DFT results

Task: estimate the r2SCAN+rVV10 result for tetragonal Ca2KRbSb2 (space group P4mm) (temp. 300 K).
Answer: phononic part of the thermal conductivity 1.3 W/m·K, phonon thermal conductivity of the isotopically pure crystal 1.3 W/m·K, lattice contribution to the thermal conductivity with 100 nm grains 1.0 W/m·K, lattice heat diffusivity 1.3 mm²/s, volumetric heat capacity at constant volume 1.02 MJ/(m³ K) and heat-capacity-weighted relative anharmonic linewidth (% of phonon frequency) 3.6

Q: What does r2SCAN + SOC give for mobile holes (h⁺) in orthorhombic GaLaO5Sr2 (space group Fmmm)?
A: The Seebeck coefficient at 300 K and a carrier concentration of 1e+18 cm⁻³ is 600 μV K⁻¹, the Seebeck coefficient at 300 K and a carrier concentration of 1e+19 cm⁻³ is 403 μV K⁻¹, the Seebeck coefficient at 300 K and a carrier concentration of 1e+20 cm⁻³ is 216 μV K⁻¹ and the Seebeck coefficient at 300 K and a carrier concentration of 1e+21 cm⁻³ is 77 μV K⁻¹.

Task: estimate the MACE-MPA-0 (machine-learned potential) result for trigonal As4Bi4Cd3Hg (space group P3m1).
Answer: second-order elastic constant C44 6.20 GPa, highest zone-center phonon frequency of the computed cell 134.2 cm-1, ν_VRH 0.381, polycrystalline longitudinal sound velocity 2.099 km s⁻¹, transverse sound velocity vt of the polycrystalline aggregate 0.920 km s⁻¹ and Debye characteristic temperature from elastic data 101.2 K

Task: estimate the r2SCAN+rVV10 result for Ba2CaGa2As4 (space group C2/m).
Answer: cell volume per atom 26.7 Å³/atom

Q: What does r2SCAN+rVV10 give for chalcopyrite copper gallium telluride (temp. 600 K)?
A: The cubic force at classical thermal amplitudes (% of harmonic) is 30, the four-phonon percentage of the total scattering rate of heat-carrying phonons is 27 and the percentage contribution of tunneling to thermal conductivity is 3.

Q: What does r2SCAN+rVV10 give for tetragonal Ge4Ni (space group P4/mmm)?
A: The size of the Ge NMR quadrupolar coupling CQ is 25.6 MHz and the highest nuclear quadrupole resonance frequency of germanium is 4.24 MHz.

Task: estimate the r2SCAN+rVV10 result for trigonal Cl6KPdSc (space group P312).
Answer: net spin moment 0.00 μB/atom

Task: estimate the PET-OMat-S (machine-learned potential) result for monoclinic Ag4AuIn3 (space group P2/m).
Answer: enthalpy of formation -0.05 eV per atom

Task: estimate the r2SCAN+U result for tetragonal AsFeO6V (space group P4_2nm) (temp. 600 K).
Answer: cubic force at classical thermal amplitudes (% of harmonic) 18, four-phonon percentage of the total scattering rate of heat-carrying phonons 9 and percentage contribution of tunneling to thermal conductivity 17

Task: estimate the r2SCAN+U shifted to the HSE06 gap result for monoclinic MoO6Sr2W (space group P2_1/c).
Answer: calculated absorption onset energy minus bandgap 0.86 eV, absorption threshold for vertical transitions at α = 10 μm⁻¹ 2.42 eV, coefficient of direct absorption for 589 nm light 1.1 per μm and ideal solar cell efficiency for a 0.5 μm thick absorber with direct absorption only 14.0 %

Task: estimate the r2SCAN+rVV10 result for triclinic C10H8N2O4Zn (space group P-1).
Answer: Zn-site Vzz -3.40 ×10²¹ V/m², EFG asymmetry parameter η at the Zn site 0.41, size of the Zn NMR quadrupolar coupling CQ 10.0 MHz and highest nuclear quadrupole resonance frequency of zinc 2.92 MHz

Task: estimate the r²SCAN result for tetragonal Hf3Ni4Ti3Zn2 (space group I4mm) (I4mm ordered phase, 78% dissimilar pairs).
Answer: density of states N(E) averaged over approximately EF ± 0.4 eV 1.085 states/eV per atom and configurational energy relative to the ordered I4/mmm structure containing 100% unlike pairs 2.442 meV atom⁻¹

Q: What does LDA give for hexagonal CCaFO3Rb (space group P-6m2)?
A: The lowest optical-branch frequency at the BZ center (negative for an imaginary mode) is 86.21 cm-1, the mean clamped-ion dielectric constant is 2.608, the isotropically averaged refractive index n(λ → ∞) is 1.615 and the extraordinary minus ordinary refractive index is -0.125.

Task: estimate the PET-OMAD-S (machine-learned potential) result for orthorhombic Ba2CoFeMn2P4 (space group C222).
Answer: lowest optical-branch frequency at the BZ center (negative for an imaginary mode) 89.27 cm-1

Q: What does r2SCAN+U give for rhombohedral Ba2NiO6Ru (space group R-3m)?
A: The occupation n_5p per Ba atom is 5.9, the occupied Ba 5p band center relative to the Fermi level is -11.16 eV, the occupation n_3d per Ni atom is 8.2, the occupied Ni 3d band center relative to the Fermi level is -3.41 eV, the occupation n_4d per Ru atom is 5.5 and the occupied Ru 4d band center relative to the Fermi level is -4.85 eV.

Q: What does r²SCAN give for Ag4InF7 (space group P-1)?
A: The In-site Vzz is -5.15 ×10²¹ V/m², the EFG asymmetry parameter η at the In site is 0.98, the size of the In NMR quadrupolar coupling CQ is 96.2 MHz and the highest nuclear quadrupole resonance frequency of indium is 14.7 MHz.

Q: What does r²SCAN give for Ge3N4 (space group P31c) (at 600 K)?
A: The κph ∥ a is 17 W/m·K, the LTC along the b-axis is 17 W/m·K and the phonon thermal conductivity parallel to c is 27 W/m·K.

Q: What does r²SCAN give for monoclinic Ag2Ga4La3 (space group C2/m)?
A: The unscreened plasma energy of the conduction electrons is 2.52 eV, the minimum Drude plasma frequency over polarization directions is 2.31 eV, the lowest volume plasmon energy Ep is 12.37 eV, the −Re(ε)/Im(ε) at a wavelength of 633 nm is 0.14, the solar-weighted absorptance of an optically thick sample is 44 % and the daylight transmission at 10 nm thickness is 25 %.

Q: What does r2SCAN with HSE06 band edges give for the point defect V_Rh in monoclinic BaRh2Si9 (space group C2/c) (lattice site 4e (0, 0.57, 0.25), growth environment where the defect forms most readily) (remark: further charges may be stable)?
A: The formation energy for EF in the middle of the band gap is 2.97 eV.

Q: What does HSE06 give for the point defect F_O in baddeleyite-type niobium oxynitride (space group P2_1/c)?
A: The (0/+) donor level above the valence band is 2.74 eV and the (0/+) donor level below the conduction band is 0.02 eV.

Task: estimate the r²SCAN result for tetragonal NV8 (space group P4_2/mnm).
Answer: compression modulus 214 GPa

Task: estimate the r2SCAN+rVV10 result for the (100) face of orthorhombic Br2LiRb (space group Cmcm) (Br2LiRb termination above Br2LiRb).
Answer: filled surface-state position with respect to the VB maximum 0.39 eV and average surface stress (fxx + fyy)/2 (positive in tension) 0.0 N/m

Q: What does r²SCAN give for monoclinic B3BaLiS6 (space group Cc)?
A: The Raman shift Δν̃ of the most intense peak is 73 cm-1, the percent area of the most intense Raman band is 11, the scattering efficiency of the strongest Raman-active phonon is 100 ×10⁻⁹ per cm per sr, the total Raman scattering efficiency S is 950 ×10⁻⁹ per cm per sr and the mean optical dielectric constant is 3.98.

Task: estimate the r²SCAN result for orthorhombic ScZn3 (space group Cmcm).
Answer: width of the hyperbolic region 0.00 eV and mean ε2 over 800–2500 nm (interband only, no Drude term) 40

Q: What does r²SCAN give for CrMnCo4 (space group C2/m)?
A: The mean Bader atomic volume of chromium is 10.5 Å3, the mean Bader atomic volume of manganese is 11.0 Å3 and the mean Bader atomic volume of cobalt is 12.1 Å3.

Q: What does r²SCAN give for cubic N8Ti7W (space group Fm-3m)?
A: The unscreened plasma energy of the conduction electrons is 6.29 eV, the lowest volume plasmon energy Ep is 2.99 eV, the spectral width of the transmission window above the plasmon is 0.00 eV, the −Re(ε)/Im(ε) at a wavelength of 633 nm is 3.7, the solar-weighted absorptance of an optically thick sample is 20 % and the daylight transmission at 10 nm thickness is 59 %.

Task: estimate the r²SCAN result for hexagonal LaO2Rb (space group P6_3/mmc).
Answer: size of the La NMR quadrupolar coupling CQ 95.5 MHz, highest nuclear quadrupole resonance frequency of lanthanum 20.5 MHz, O-site Vzz 1.04 ×10²¹ V/m², EFG asymmetry parameter η at the O site 0.00, size of the O NMR quadrupolar coupling CQ 0.642 MHz and highest nuclear quadrupole resonance frequency of oxygen 0.193 MHz

Task: estimate the r²SCAN result for tetragonal YCmV2O8 (space group I-4m2).
Answer: size of the spin moment μS per curium atom with spin-orbit interaction included 6.22 Bohr magnetons and total spin moment (SOC included) 6.83 μB per formula unit

Task: estimate the HSE06+BSE result for TlInCl4Br2 (space group P1).
Answer: lowest direct exciton binding energy 1.177 eV and lowest dipole-allowed exciton energy 2.484 eV

Q: What does HSE06 give for Sr4CaCl10 (space group Immm)?
A: The calculated minimum direct energy gap is 6.66 eV.

Q: What does HSE06+D3 give for monoclinic Al2BrClTe2 (space group Cm)?
A: The a-axis lattice constant is 15.36 angstrom, the lattice parameter b is 4.063 angstrom, the unit-cell parameter c is 6.544 angstrom, the mass per unit volume is 3.455 g/cc, the average nearest-neighbor distance ⟨dNN⟩ is 2.337 angstrom and the lattice angle β of the conventional cell is 92.16 deg.

Task: estimate the r²SCAN result for cubic AlCu2V (space group Fm-3m) (remark: doubtful: two programs disagree under PBEsol).
Answer: n(589 nm) 2.509 and extinction coefficient at 589 nm 2.476